DFT results

ordered Ga0.5Al0.5Sb in R3m
functional: PBE+D3
cell volume (hexagonal axes): 356.4 Å³
number of atoms in the cell: 12

Cu2GaScTe4 in I-4
functional: r2SCAN
cell volume: 462.8 Å³
number of formula units Z: 2
volume per atom: 28.92 Å³

Sb6O11 in P1
functional: r²SCAN+D3
cell volume (17 atoms): 236.6 Å³
volume per atom: 13.92 Å³

Li2ZnSiO4 in Pmn21
functional: HSE06
cell volume (Z = 2): 162.1 Å³